Computed values

crystal  symmetry  method  result
Pt5InSi  P4/mmm, tetragonal  PBEsol  shear modulus 77.5 GPa; Young's modulus E 209 GPa
NiPt  P1  r²SCAN  shear modulus 83.0 GPa; Young's modulus E 221 GPa; transverse contraction ratio 0.33; density 15.9 g/cc; K 219 GPa; A^U 0.52
BaMgCr2O8  P-3m1  r²SCAN  shear modulus 28.6 GPa; Young's modulus E 74.8 GPa; transverse contraction ratio 0.31; density 3.52 g/cc; K 63.0 GPa; A^U 0.61
Ti6C5  C2/m  r²SCAN  shear modulus 173 GPa; Young's modulus E 408 GPa; transverse contraction ratio 0.18; density 4.72 g/cc; K 215 GPa; A^U 0.02
SrAlSiN3  P21  r²SCAN  shear modulus 102 GPa; Young's modulus E 255 GPa
C18H8B2N4S4  P-1, triclinic  r2SCAN+rVV10  shear modulus 7.6 GPa; Young's modulus E 19.1 GPa; transverse contraction ratio 0.26; density 1.59 g/cc; K 11.5 GPa; A^U 2.9
Ca6PdZn5  Cmmm, orthorhombic  r²SCAN  shear modulus 21.5 GPa; Young's modulus E 54.6 GPa; transverse contraction ratio 0.27; density 3.91 g/cc; K 39.7 GPa; A^U 0.39
Bi2V3S6  P63/mcm  r²SCAN  shear modulus 26.7 GPa; Young's modulus E 69.1 GPa; transverse contraction ratio 0.30; density 5.47 g/cc; K 55.6 GPa; A^U 4.6
Mg2Ga8Al  P4/mmm, tetragonal  r²SCAN  shear modulus 15.8 GPa; Young's modulus E 43.4 GPa; transverse contraction ratio 0.38; density 5.26 g/cc; K 59.4 GPa; A^U 0.95
Ti4O4N  I4/m, tetragonal  r²SCAN  shear modulus 122 GPa; Young's modulus E 309 GPa
CaAg4P2  R-3m, rhombohedral  r²SCAN  shear modulus 23.0 GPa; Young's modulus E 62.7 GPa; transverse contraction ratio 0.36; density 6.73 g/cc; K 73.5 GPa; A^U 2.3
Sr3Cu3Zn  Cmcm, orthorhombic  r²SCAN  shear modulus 18.5 GPa; Young's modulus E 47.7 GPa; transverse contraction ratio 0.29; density 4.94 g/cc; K 37.2 GPa; A^U 0.23
W2Co9Ni  P4/mmm  r²SCAN  shear modulus 129 GPa; Young's modulus E 332 GPa; transverse contraction ratio 0.29; density 11.9 g/cc; K 258 GPa; A^U 0.83
ordered Ga0.5Al0.5N  Pmc21, orthorhombic  r²SCAN  shear modulus 122 GPa; Young's modulus E 306 GPa
MgCdS2  P-4m2  r²SCAN  shear modulus 18.9 GPa; Young's modulus E 51.4 GPa; transverse contraction ratio 0.36; density 3.48 g/cc; K 60.0 GPa; A^U 1.3
Rb2CoO3  Cmce, orthorhombic  r²SCAN  shear modulus 18 GPa; Young's modulus E 46 GPa
Co3Ru4  R-3m, rhombohedral  r²SCAN  shear modulus 137 GPa; Young's modulus E 351 GPa
MgTi2Ir2  P4/mbm, tetragonal  r²SCAN  shear modulus 56.0 GPa; Young's modulus E 152 GPa; transverse contraction ratio 0.36; density 10.2 g/cc; K 175 GPa; A^U 1.0
HfZrGa  Fmmm  r²SCAN  shear modulus 65.8 GPa; Young's modulus E 167 GPa; transverse contraction ratio 0.27; density 9.43 g/cc; K 118 GPa; A^U 0.44
strontium diazenide (SrN2)  I4/mmm, tetragonal  r2SCAN+rVV10  shear modulus 40 GPa; Young's modulus E 102 GPa
ordered W0.8Mo0.2  I4/mmm, tetragonal  r²SCAN  shear modulus 154 GPa; Young's modulus E 398 GPa
Y4ZrN3Cl4  R-3m, rhombohedral  r2SCAN+D4  shear modulus 29 GPa; Young's modulus E 73 GPa
SrMoMnP2  I-4m2, tetragonal  r²SCAN  shear modulus 37.9 GPa; Young's modulus E 97.7 GPa; transverse contraction ratio 0.29; density 5.18 g/cc; K 75.4 GPa; A^U 0.75
Ta4AuC3  P63/mmc, hexagonal  r²SCAN  shear modulus 122 GPa; Young's modulus E 317 GPa; transverse contraction ratio 0.31; density 15.4 g/cc; K 271 GPa